{"compound": "IrNi2Fe2", "space_group": "C2/m", "method": "r2SCAN", "unit cell volume (20 atoms) [Å³]": 243.4}
{"compound": "PtMg2Ca", "space_group": "Cmcm", "method": "PBE", "cell volume V (16 atoms) [Å³]": 368.2}
{"compound": "AuNaTe", "space_group": "P6_3/mmc", "method": "r2SCAN+rVV10", "cell volume V [Å³]": 154.4, "number of atoms in the cell": 6}
{"compound": "Cd2Ta2O7", "space_group": "C2/m", "method": "SevenNet-l3i5 (machine-learned potential)", "conventional cell volume (Z = 2) [Å³]": 353.8}
{"compound": "Ti4Cu2O9", "space_group": "C2/m", "method": "r2SCAN+U", "unit-cell volume [Å³]": 808.8, "number of atoms in the cell": 60}
{"compound": "BaSr2CdSb2O", "space_group": "I4mm", "method": "PBEsol", "volume of the unit cell (Z = 2) [Å³]": 410.7}
{"compound": "AuKS2", "space_group": "C2/m", "method": "HSEsol", "unit cell volume (8 atoms) [Å³]": 217.0}
{"compound": "silver zinc pyrophosphate", "space_group": "P4_2/mnm", "method": "r2SCAN", "unit-cell volume (Z = 4) [Å³]": 628.3}